Q: What does PBEsol+DMFT give for orthorhombic MgNiPt2 [Cmmm] (under +2.25% shear between [010] and [100])?
A: The electronic heat capacity coefficient γ is 16.360 mJ/(mol K²).

Q: What does r2SCAN give for Fe2AuAl [I4/mmm]?
A: The energy above hull is 54 meV/atom, the cohesive energy is 4.26 eV/atom, the states at Fermi level is 0.37 per eV per atom, the unenhanced Sommerfeld coefficient is 3.52 mJ/(mol K²), the density is 10.08 g/cm³ and the formation energy with spin-orbit coupling is -0.194 eV/atom.

Task: estimate the r2SCAN result for rhombohedral PtRh3Sr2 [R-3m].
Answer: energy above hull 0.0 meV/atom, cohesive energy 4.75 eV/atom, states at Fermi level 0.76 per eV per atom, unenhanced Sommerfeld coefficient 10.80 mJ/(mol K²), density 9.82 g/cm³ and formation energy with spin-orbit coupling -0.472 eV/atom

Task: estimate the r²SCAN+rVV10 result for hexagonal CaCs6S4 [P63mc].
Answer: isochoric heat capacity (50 K) 155 J/(mol K), isochoric heat capacity (100 K) 221 J/(mol K), isochoric heat capacity (200 K) 257 J/(mol K), isochoric heat capacity (298 K) 266 J/(mol K), isochoric heat capacity (600 K) 273 J/(mol K) and isochoric heat capacity (1000 K) 274 J/(mol K)

Q: What does PET-OMAD-S (machine-learned potential) give for MgAg2SiS4 [P-42m]?
A: The lowest optical phonon at the zone centre (negative if imaginary) is 42.10 cm⁻¹, the mean linear thermal expansion coefficient at 300 K is 6.072 10⁻⁶/K, the mean Grüneisen parameter at 300 K is 0.671, the heat capacity at constant pressure at 300 K is 177.28 J/(mol K) and the entropy at 298.15 K is 255.12 J/(mol K).

Q: What does r2SCAN give for tetragonal AlGaV [I4/mmm]?
A: The cohesive energy is 3.95 eV/atom, the states at Fermi level is 0.36 per eV per atom, the unenhanced Sommerfeld coefficient is 2.52 mJ/(mol K²) and the density is 5.37 g/cm³.

Task: estimate the PBEsol result for cinnabar-type mercury(II) selenide (HgSe).
Answer: entropy at 298.15 K 99.76 J/(mol K)
Measurements on HgSe (F-43m) find a standard entropy of 24.1 cal/(mol K) (298 K).

Task: estimate the r²SCAN+rVV10 result for monoclinic FeRbSe2 [C2/c].
Answer: isochoric heat capacity (50 K) 46.0 J/(mol K), isochoric heat capacity (100 K) 72.4 J/(mol K), isochoric heat capacity (200 K) 90.0 J/(mol K), isochoric heat capacity (298 K) 95.2 J/(mol K), isochoric heat capacity (600 K) 98.4 J/(mol K) and isochoric heat capacity (1000 K) 99.2 J/(mol K)

Q: What does r²SCAN+rVV10 give for orthorhombic La3MnSe6 [Cmc21]?
A: The energy above hull is 112 meV/atom, the cohesive energy is 5.10 eV/atom, the states at Fermi level is 0.45 per eV per atom, the unenhanced Sommerfeld coefficient is 10.6 mJ/(mol K²) and the density is 5.39 g/cm³.

Q: What does r2SCAN give for rhombohedral Fe3Nb [R-3m]?
A: The energy above hull is 91 meV/atom, the cohesive energy is 5.04 eV/atom, the states at Fermi level is 1.02 per eV per atom, the unenhanced Sommerfeld coefficient is 9.60 mJ/(mol K²) and the density is 8.13 g/cm³.

Task: estimate the r²SCAN+U result for monoclinic CoIrO6Yb2 [C2/m].
Answer: energy above hull 113 meV/atom, states at Fermi level 0.71 per eV per atom, unenhanced Sommerfeld coefficient 16.8 mJ/(mol K²), density 9.94 g/cm³ and formation energy with spin-orbit coupling -2.276 eV/atom

Task: estimate the r2SCAN result for tetragonal GeIrK [P4/nmm].
Answer: energy above hull 0.0 meV/atom, cohesive energy 4.33 eV/atom, states at Fermi level 0.14 per eV per atom, unenhanced Sommerfeld coefficient 0.99 mJ/(mol K²), density 6.99 g/cm³ and formation energy with spin-orbit coupling -0.352 eV/atom

Q: What does r2SCAN give for orthorhombic DyGePd2 [Pnma]?
A: The energy above hull is 0.0 meV/atom, the states at Fermi level is 0.32 per eV per atom, the unenhanced Sommerfeld coefficient is 3.00 mJ/(mol K²) and the density is 10.28 g/cm³.

Q: What does r²SCAN+rVV10 give for cubic Se4Tl3V [I-43m]?
A: The isochoric heat capacity (50 K) is 118.4 J/(mol K), the isochoric heat capacity (100 K) is 157.6 J/(mol K), the isochoric heat capacity (200 K) is 182.4 J/(mol K), the isochoric heat capacity (298 K) is 191.2 J/(mol K), the isochoric heat capacity (600 K) is 197.6 J/(mol K) and the isochoric heat capacity (1000 K) is 198.4 J/(mol K).

Task: estimate the PBEsol+DMFT result for rhombohedral Ni3O8 [R-3].
Answer: electronic heat capacity coefficient γ 74.01 mJ/(mol K²)

Q: What does PBEsol give for cubic Nb3Ru [Fm-3m]?
A: The lowest optical phonon at the zone centre (negative if imaginary) is 198.9 cm⁻¹, the mean linear thermal expansion coefficient at 300 K is 6.150 10⁻⁶/K, the mean Grüneisen parameter at 300 K is 1.714, the heat capacity at constant pressure at 300 K is 95.60 J/(mol K) and the entropy at 298.15 K is 119.24 J/(mol K).

Q: What does r2SCAN give for cubic CaPdRhY [F-43m]?
A: The energy above hull is 75 meV/atom, the cohesive energy is 4.63 eV/atom, the states at Fermi level is 0.32 per eV per atom, the unenhanced Sommerfeld coefficient is 3.04 mJ/(mol K²) and the density is 6.87 g/cm³.

Task: estimate the r²SCAN, quasi-harmonic to first order, at constant pressure, with the electrons' part, if any result for MoCoSi [Pnma].
Answer: heat capacity at constant pressure at 300 K by r2SCAN 66.3 J/(mol K)

Q: What does r2SCAN give for hexagonal barium platinate (BaPtO3) [P63mc]?
A: The vibrational entropy (50 K) is 15.5 J/(mol K), the vibrational entropy (100 K) is 41.5 J/(mol K), the vibrational entropy (200 K) is 85.5 J/(mol K), the vibrational entropy (298 K) is 121.5 J/(mol K), the vibrational entropy (600 K) is 198.0 J/(mol K) and the vibrational entropy (1000 K) is 259.0 J/(mol K).

Q: What does r²SCAN+rVV10 give for triclinic chromium tritelluride (CrTe3) [P-1]?
A: The energy above hull is 127 meV/atom, the cohesive energy is 2.98 eV/atom, the states at Fermi level is 0.21 per eV per atom, the unenhanced Sommerfeld coefficient is 2.04 mJ/(mol K²), the density is 6.19 g/cm³ and the formation energy with spin-orbit coupling is -0.158 eV/atom.

Task: estimate the r2SCAN result for trigonal ordered Hf1.5Zr0.5CTe [P3m1].
Answer: energy above hull 52 meV/atom, cohesive energy 6.54 eV/atom, states at Fermi level 0.19 per eV per atom, unenhanced Sommerfeld coefficient 1.76 mJ/(mol K²), density 10.61 g/cm³ and formation energy with spin-orbit coupling -0.964 eV/atom

Q: What does PBEsol+DMFT give for D019 Fe3Ga [P63/mmc] (-1.6% biaxial strain parallel to (10-10))?
A: The electronic heat capacity coefficient γ is 87.92 mJ/(mol K²).

Q: What does r2SCAN give for monoclinic Cu3F12RhTl2 [C2/m]?
A: The energy above hull is 20 meV/atom, the cohesive energy is 3.64 eV/atom, the states at Fermi level is 0.19 per eV per atom, the unenhanced Sommerfeld coefficient is 7.9 mJ/(mol K²), the density is 5.63 g/cm³ and the formation energy with spin-orbit coupling is -1.847 eV/atom.

Task: estimate the r²SCAN+rVV10 result for Sn2SbTe [I41/amd].
Answer: energy above hull 24 meV/atom, cohesive energy 3.18 eV/atom, states at Fermi level 0.37 per eV per atom, unenhanced Sommerfeld coefficient 3.48 mJ/(mol K²), density 6.79 g/cm³ and formation energy with spin-orbit coupling -0.117 eV/atom